{"compound": "CoSi2 (cobalt disilicide)", "space_group": "I4/mcm", "method": "GGA-PBEsol", "density of states within about 0.2 eV of the Fermi level [states/eV per atom]": 0.343}
{"compound": "ZnCr2Te4", "space_group": "Fd-3m", "method": "r²SCAN+rVV10", "sizes of spin moments (with spin-orbit coupling, Cr) [μB]": 3.12, "net spin moment (with spin-orbit coupling) [μB per formula unit]": 6.02}
{"compound": "ordered In0.5Ga0.5S", "space_group": "I4/mcm", "method": "r²SCAN", "permittivity at 633 nm (ε1)": 6.3, "permittivity at 633 nm (ε2)": 2.6}
{"compound": "BaPd2Si2", "space_group": "Cmcm", "method": "r²SCAN", "bulk modulus [GPa]": 63}
{"compound": "PuOBr (plutonium(III) oxybromide)", "space_group": "P4/nmm", "method": "r²SCAN+U", "mean Bader charge (Pu) [e]": 2.07, "mean Bader charge (O) [e]": -1.33, "mean Bader charge (Br) [e]": -0.74}
{"compound": "Li2B2O4(OH)4", "space_group": "P2_1/c", "system": "calculated at 300 K", "method": "r²SCAN+rVV10", "cubic forces at classical thermal displacements percent of harmonic": 16}
{"compound": "ScZr3In4", "space_group": "P4/mmm", "method": "r²SCAN", "resistivity times mean free path along worst axis [×10⁻¹⁶ Ω m²]": 27.0, "spin polarisation of current [%]": 2}
{"compound": "Ba2InTiSe5", "space_group": "Cmc2_1", "method": "r²SCAN+rVV10", "electron density of states mass [m_e]": 2.2, "effective density of conduction states at 300 K [per cm³]": 8.1e+19, "distance to the next conduction band of its spin [eV]": 0.07, "hole mass [m_e]": 5.2, "hole density of states mass [m_e]": 10, "effective density of valence states at 300 K [per cm³]": 8.1e+20}
{"compound": "NaZnSb (sodium zinc antimonide)", "space_group": "P4/nmm", "method": "HSE", "calculated least direct gap [eV]": 0.08, "calculated band gap with spin-orbit coupling [eV]": 0.00}
{"compound": "MnGa", "space_group": "Pm-3m", "method": "WC", "net magnetic moment [μB per atom]": 0.90}
{"compound": "BaPtIrGe2", "space_group": "I-4m2", "method": "LDA", "density of states within about 0.2 eV of the Fermi level [states/eV per atom]": 0.426}
{"compound": "AgCu2SbS4", "space_group": "I-42m", "system": "nitrogen atom occupying a sulfur lattice site", "method": "r²SCAN with HSE06 band edges", "transition level above valence band (0/-1) [eV]": 0.02, "transition level below conduction band (0/-1) [eV]": 0.69}
{"compound": "BaAc2MnS5", "space_group": "I4/mcm", "method": "r²SCAN+rVV10", "electrons per atom (filled shells, Ba 5p)": 6.0, "band centre from the valence band top (filled shells, Ba 5p) [eV]": -12.82, "electrons per atom (filled shells, Mn 3d)": 5.4, "band centre from the valence band top (filled shells, Mn 3d) [eV]": -2.43, "electrons per atom (filled shells, Ac 6d)": 1.9, "electrons per atom (filled shells, Ac 5f)": 0.5}
{"compound": "TlPu3Br8", "space_group": "R-3m", "method": "r²SCAN+U", "calculated band gap with spin-orbit coupling [eV]": 0.00}
{"compound": "HfRhAs", "space_group": "Pnma", "method": "r²SCAN", "shear modulus [GPa]": 85.5, "Young's modulus [GPa]": 224, "Poisson ratio": 0.31, "density [g/cm³]": 12.2, "hydrostatic bulk modulus [GPa]": 195, "universal anisotropy index": 0.16}
{"compound": "δ-tungsten mononitride", "space_group": "P-6m2", "method": "r²SCAN", "density [g/cm³]": 16.13, "energy above competing phases [meV/atom]": 326, "cohesive energy [eV/atom]": 6.53, "states at Fermi level [per eV per atom]": 0.49, "experimental value": "density 15940 kg/m³ (hexagonal)"}
{"compound": "AgInSe2 (AISe)", "space_group": "R-3m", "system": "applied [0001]–[11-20] shear of +2.4%", "method": "r²SCAN", "calculated band gap [eV]": 0.00, "experimental value": "unstrained AgInSe2 (I-42d): band gap 1.18 eV"}
{"compound": "SrHf0.5Ru0.5O3", "space_group": "I4/mcm", "system": "statistically disordered mixed crystal", "method": "r²SCAN", "remark": "The cell didn't keep the structure that is given, since the atoms of one kind of site moved 0.26 Å together, so its values are those of a distorted form", "mixing energy [meV/atom]": -0.2, "interaction parameter [eV per shared site]": -0.004, "net spin moment [μB/atom]": 0.20, "density [g/cm³]": 7.10, "volume above Vegard's law [%]": -0.1}
{"compound": "YSb(100)/AgGaSe2(101) stack", "method": "r²SCAN+rVV10", "shortest distance across [Å]": 2.73, "interface dipole [eV]": -0.764}
{"compound": "Hf4Ti2Al3C3", "space_group": "C2/c", "method": "r²SCAN", "states at the Fermi level per eV per atom of its element (Hf 5d)": 0.44, "states at the Fermi level per eV per atom of its element (Ti 3d)": 0.61, "states at the Fermi level per eV per atom of its element (Al 3p)": 0.14, "states at the Fermi level per eV per atom of its element (C 2p)": 0.034}
{"compound": "Mg7(PO4)2(OH)8", "space_group": "P2_1/c", "method": "r²SCAN", "bulk over shear modulus": 1.59, "longitudinal sound speed [km/s]": 7.63, "transverse sound speed [km/s]": 4.46, "mean sound speed [km/s]": 4.95, "Debye temperature [K]": 713, "minimum lattice thermal conductivity [W/(m K)]": 2.2}
{"compound": "Y6SnP2S3", "space_group": "C2/m", "method": "r²SCAN", "colour CIELAB (L*)": 60, "colour CIELAB (a*)": 3, "colour CIELAB (b*)": 0.00, "colour CIELAB (C*)": 3}
{"compound": "ZnO(11-20)/CdP2(100) junction", "method": "r²SCAN+rVV10 with HSE06 band edges", "valence offset (film less substrate) [eV]": -1.77, "conduction offset (film less substrate) [eV]": -1.36}
{"compound": "CaFe2O4-type BaHo2O4", "system": "calculated at 600 K", "method": "r²SCAN", "lattice thermal conductivity [W/(m K)]": 3.2, "isotopically pure lattice thermal conductivity [W/(m K)]": 3.2, "lattice thermal conductivity in 100 nm grains [W/(m K)]": 2.5, "lattice thermal diffusivity [mm²/s]": 1.2, "isochoric heat capacity [MJ/(m³ K)]": 2.59, "heat capacity weighted anharmonic linewidth percent of frequency": 4.9}
{"compound": "LaPt2Al2", "space_group": "I4/mmm", "method": "r²SCAN", "quadrupole coupling size (Al) [MHz]": 2.41, "highest NQR line (Al) [MHz]": 0.724}
{"compound": "Nd8O9Se3", "space_group": "C2/m", "method": "r²SCAN", "density [g/cm³]": 6.74, "energy above competing phases [meV/atom]": 36}
{"compound": "Ba(ClO4)2", "space_group": "Fddd", "system": "holes", "method": "HSE06 + spin-orbit coupling", "remark": "The holes are so heavy that they may hop rather than move in bands, which the calculation assumes", "Seebeck coefficient at 300 K (doping 1e+18 per cm³) [μV/K]": 784, "Seebeck coefficient at 300 K (doping 1e+19 per cm³) [μV/K]": 586, "Seebeck coefficient at 300 K (doping 1e+20 per cm³) [μV/K]": 387, "Seebeck coefficient at 300 K (doping 1e+21 per cm³) [μV/K]": 192}
{"compound": "BaAgCuF6", "space_group": "C2", "method": "r²SCAN+U", "site moments (Ag) [μB]": 0.58, "site moments (Cu) [μB]": 0.80}
{"compound": "SrOsO3 (010)", "space_group": "Pnma", "system": "terminated by a half-occupied layer of Os, with O beneath", "method": "r²SCAN", "tensile surface stress averaged over directions [N/m]": -0.3}
{"compound": "NiAg6", "space_group": "I4/mmm", "method": "PET-OMat-S (machine-learned potential)", "volume [Å³ per atom]": 16.7}
{"compound": "Ca3Se2Te", "space_group": "P-3m1", "method": "PET-OMAD-S (machine-learned potential)", "lowest optical phonon at the zone centre (negative if imaginary) [cm⁻¹]": 82.55, "mean lattice thermal conductivity at 300 K [W/(m K)]": 5.970, "lattice thermal conductivity across the c axis at 300 K [W/(m K)]": 6.071, "lattice thermal conductivity along the c axis at 300 K [W/(m K)]": 5.768, "mean lattice thermal conductivity at 300 K with a single isotope of each element [W/(m K)]": 6.208}
{"compound": "rhombohedral nickel subselenide", "space_group": "R32", "method": "r²SCAN", "absorption of a small sphere in water (400 to 700 nm) [μm²/μm³]": 27, "absorption of a small sphere in water (700 to 1350 nm) [μm²/μm³]": 4.7}